First-principles data

We ran PET-OMat-S (machine-learned potential) on Ti5Pd2 (I4/mmm) and found that its volume of the conventional unit cell is 231.8 Å³ and its number of formula units Z is 2. When In2GaAs2Sb (P1) is calculated with r2SCAN+D3(BJ), the volume of the conventional unit cell is 168.7 Å³ and the number of formula units Z is 1. When MgAg2Zn6 (C2/m) is calculated with DFT-r2SCAN, the volume of the conventional unit cell is 280.4 Å³ and the number of atoms in the cell is 18. When Rb3H2(OH) (Cmc21) is calculated with r2SCAN+rVV10, the volume of the conventional unit cell (Z = 4) is 577.4 Å³. We ran DFT-PBEsol on SnWO5 (Pmc21) and found that its volume of the conventional unit cell (14 atoms) is 230.3 Å³. We ran SG4 on BiSeO (I4/mmm) and found that its volume of the conventional unit cell (12 atoms) is 241.7 Å³. When ordered Sb2Se0.5Te2.5 (Imm2) is calculated with r2SCAN-L, the volume of the conventional unit cell (20 atoms) is 630.9 Å³. When CoCu7 (Fmmm) is calculated with EAM (force field), the volume of the conventional unit cell is 375.6 Å³ and the number of formula units Z is 4. We ran r2SCAN+rVV10 on ZnSbCl7 (P-1) and found that its volume of the conventional unit cell is 448.2 Å³ and its number of formula units Z is 2. We ran r2SCAN+D3 on La3EuO4Cl4 (P4mm) and found that its volume of the conventional unit cell is 226.9 Å³, its number of formula units Z is 1 and its volume per atom is 18.91 Å³. When AlBN2 (P-62m) is calculated with DFT (LDA), the volume of the conventional unit cell (12 atoms) is 127.7 Å³. When Ca2(BO3)F (Pnma) is calculated with DFT-r2SCAN, the volume of the conventional unit cell (28 atoms) is 358.4 Å³ and the volume per atom is 12.80 Å³.